{"compound": "C13H11BrO5", "space_group": "P-1", "method": "r2SCAN+rVV10", "energy above the convex hull [meV/atom]": 271, "crystal binding energy relative to isolated atoms [eV per atom]": 5.02, "density [g/cm^3]": 1.83}
{"compound": "CuMoTeO6", "space_group": "P-421m", "method": "r2SCAN+rVV10", "energy above the convex hull [meV/atom]": 64, "crystal binding energy relative to isolated atoms [eV per atom]": 4.74, "density [g/cm^3]": 5.51, "DFT+SOC formation energy [eV per atom]": -1.429}
{"compound": "KMo2O2F9", "space_group": "P2/c", "method": "r2SCAN+rVV10", "energy above the convex hull [meV/atom]": 0.0, "crystal binding energy relative to isolated atoms [eV per atom]": 4.68, "density [g/cm^3]": 3.75}
{"compound": "Tb2Co7B3", "space_group": "P6/mmm", "method": "r²SCAN", "energy above the convex hull [meV/atom]": 38, "density [g/cm^3]": 9.17, "total magnetic moment μ_tot excluding 4f electrons [μB per formula unit]": 5.63}
{"compound": "K2UPuS6", "space_group": "P21/c", "method": "r2SCAN+rVV10", "energy above the convex hull [meV/atom]": 93, "crystal binding energy relative to isolated atoms [eV per atom]": 4.54, "density [g/cm^3]": 4.71, "DFT+SOC formation energy [eV per atom]": -1.564}
{"compound": "PtAuF6", "space_group": "C2/c", "method": "r²SCAN", "energy above the convex hull [meV/atom]": 75, "crystal binding energy relative to isolated atoms [eV per atom]": 3.04, "density [g/cm^3]": 6.96, "DFT+SOC formation energy [eV per atom]": -1.259}
{"compound": "BaCr6S8", "space_group": "R-3", "method": "r²SCAN", "energy above the convex hull [meV/atom]": 16, "crystal binding energy relative to isolated atoms [eV per atom]": 4.26, "density [g/cm^3]": 3.99}
{"compound": "C8H6ClN3O2S4", "space_group": "P-1", "method": "r2SCAN+rVV10", "energy above the convex hull [meV/atom]": 363, "crystal binding energy relative to isolated atoms [eV per atom]": 4.61, "density [g/cm^3]": 1.79}
{"compound": "inverse spinel CuGa2O4", "space_group": "Imma", "method": "r²SCAN", "energy above the convex hull [meV/atom]": 35, "crystal binding energy relative to isolated atoms [eV per atom]": 4.67, "density [g/cm^3]": 6.20, "observed": "CuGa2O4 (spinel, Fd-3m): density = 6.17 g/cm³ (X-ray density)"}
{"compound": "TlCu2HfBr8", "space_group": "P-1", "method": "r2SCAN+rVV10", "energy above the convex hull [meV/atom]": 46, "crystal binding energy relative to isolated atoms [eV per atom]": 3.39, "density [g/cm^3]": 5.35, "DFT+SOC formation energy [eV per atom]": -0.945}
{"compound": "In5GaS6", "space_group": "P2_1/m", "method": "r²SCAN", "energy above the convex hull [meV/atom]": 79, "crystal binding energy relative to isolated atoms [eV per atom]": 3.35, "density [g/cm^3]": 4.61}
{"compound": "Mn4Nb2O9", "space_group": "P-3c1", "method": "r2SCAN+U", "energy above the convex hull [meV/atom]": 0.0, "density [g/cm^3]": 5.20, "observed": "density = 5.19 g/cm³ (298 K, X-ray density)"}